First-principles data

CrVO4-type vanadium(III) phosphate was studied in Boltzmann equation in r²SCAN+U, where its share of the lattice thermal conductivity that is tunnelling between modes at 600 K by the Boltzmann equation in r2SCAN+U equals 4.67 % and its mean width of the phonons, as a share of their frequency, at 600 K by the Boltzmann equation in r2SCAN+U equals 1.97 %.